| compound | space group | case | theory | remark | result |
|---|---|---|---|---|---|
| stannite copper cadmium germanium selenide | - | electron carriers | r²SCAN + SOC | The undoped crystal's own electrons and holes change the coefficient by 10 μV/K or more up to 10¹⁸ per cm³ at 600 K and up to 10¹⁹ at 900 K, and the second set's often at heavier doping and lower temperature too. Those values hang on the gap, and on giving electrons and holes the same relaxation time. r2SCAN usually makes a gap too narrow. HSE06 gives these bands a gap of 0.82 eV | max. power factor/τ (Seebeck magnitude ≥ 100 μV/K, T = 300 K) 0.64 ×10¹⁰ W/(m K² s); max. power factor/τ (Seebeck magnitude ≥ 100 μV/K, T = 600 K) 2.3 ×10¹⁰ W/(m K² s) |
| hafnium(IV) nitride | C2/m, no. 12 | electron carriers | r²SCAN + SOC | - | highest power factor normalised by the relaxation time at 300 K 7.7 ×10¹⁰ W/(m K² s); highest power factor normalised by the relaxation time at 600 K 18 ×10¹⁰ W/(m K² s); highest power factor normalised by the relaxation time at 900 K 29 ×10¹⁰ W/(m K² s) |
| dipotassium tungstate | C2/m, no. 12 | holes | r²SCAN + SOC | - | highest power factor normalised by the relaxation time at 300 K 5.5 ×10¹⁰ W/(m K² s); highest power factor normalised by the relaxation time at 600 K 7.6 ×10¹⁰ W/(m K² s); highest power factor normalised by the relaxation time at 900 K 8.6 ×10¹⁰ W/(m K² s) |
| silver metaborate | Cc, no. 9 | electron carriers | r²SCAN + SOC | - | highest power factor normalised by the relaxation time at 300 K 4.1 ×10¹⁰ W/(m K² s); highest power factor normalised by the relaxation time at 600 K 11 ×10¹⁰ W/(m K² s); highest power factor normalised by the relaxation time at 900 K 20 ×10¹⁰ W/(m K² s) |
| δ-germanium(IV) sulfide | - | electron carriers | HSE06 hybrid DFT | - | max. power factor/τ (Seebeck magnitude ≥ 100 μV/K, T = 300 K) 6.1 ×10¹⁰ W/(m K² s) |
| AgVTeO₆ | P-31c, no. 163 | electron carriers | HSE06 + SOC | - | highest power factor normalised by the relaxation time at 300 K 7.9 ×10¹⁰ W/(m K² s); highest power factor normalised by the relaxation time at 600 K 17 ×10¹⁰ W/(m K² s); highest power factor normalised by the relaxation time at 900 K 23 ×10¹⁰ W/(m K² s) |
| BaGeN₂ | Cmce, no. 64 | holes | r²SCAN + SOC | - | highest power factor normalised by the relaxation time at 300 K 8.6 ×10¹⁰ W/(m K² s); highest power factor normalised by the relaxation time at 600 K 32 ×10¹⁰ W/(m K² s); highest power factor normalised by the relaxation time at 900 K 50 ×10¹⁰ W/(m K² s) |
| BaTe2O6 | Cmcm | electrons | r²SCAN + SOC | - | highest power factor normalised by the relaxation time at 300 K 5.0 ×10¹⁰ W/(m K² s); highest power factor normalised by the relaxation time at 600 K 14 ×10¹⁰ W/(m K² s); highest power factor normalised by the relaxation time at 900 K 23 ×10¹⁰ W/(m K² s) |